Computed values

At the r2SCAN meta-GGA level, MgCd2Hg2Te5 (R3m) shows a V/N of 35 Å³ per atom.